Calculated properties

According to HSE12s, CaZrIr2Al [I-4m2] has a unit cell volume (Z = 2) of 200.7 Å³.

According to r2SCAN+rVV10, C₁₁H₇ClN₄O [P1̄, #2] has a cell volume (48 atoms) of 503.5 Å³.

According to PET-OMat-S (machine-learned potential), Cu3TeSe3Br [R3m] has a volume of the conventional unit cell (hexagonal axes) of 576.5 Å³ and a number of atoms in the cell of 24.

According to DFT (r2SCAN), W₂PdPt₅ [C222, #21] has a volume of the unit cell (16 atoms) of 242.9 Å³.

At the DFT-PBE level, Pb2HfZrO6 [I4/m] shows a unit cell volume of 285.8 Å³, a number of formula units Z of 2 and a volume per atom of 14.29 Å³.

According to DFT (r2SCAN), Yb₄Rh₇Ge₆ [Im3̄m, #229] has a unit-cell volume of 577.0 Å³ and a number of formula units Z of 2.

At the MACE-MPA-0 (machine-learned potential) level, Ge2GaSb3Se8 [C222] shows a volume of the unit cell of 714.5 Å³, a number of formula units Z of 2 and a volume per atom of 25.52 Å³.

At the DFT (r2SCAN) level, BeHgZn2S3Se [Cm] shows a volume of the conventional unit cell (16 atoms) of 327.3 Å³.

According to DFT-PBEsol, HfTa₄ [C2/m, #12] has a volume of the conventional unit cell of 183.0 Å³ and a number of atoms in the cell of 10.

According to revPBE, B2 TiPt has a unit-cell volume (2 atoms) of 32.73 Å³.

At the DFT (r2SCAN) level, Zr₂HgZn₂ [P4/mbm, #127] shows a unit cell volume of 187.2 Å³ and a number of formula units Z of 2.

According to r2SCAN+U, Cu₄FeAl₃O₈ [P3̄m1, #164] has a volume of the conventional unit cell of 164.6 Å³ and a number of formula units Z of 1.

According to DFT-PBEsol, W₃Ir [Pm3̄n, #223] has a cell volume of 123.1 Å³ and a number of formula units Z of 2.

At the SCAN level, Sc₂GeS [R3̄m, #166] shows a cell volume V (hexagonal axes) of 231.6 Å³ and a number of atoms in the cell of 12.

According to DFT (r2SCAN), Ge₂SnS₃ [Pmmn, #59] has a conventional cell volume (Z = 2) of 282.8 Å³.

According to DFT (r2SCAN), In₃NAs₂ [I4̄m2, #119] has a conventional cell volume (12 atoms) of 282.0 Å³ and a volume per atom of 23.50 Å³.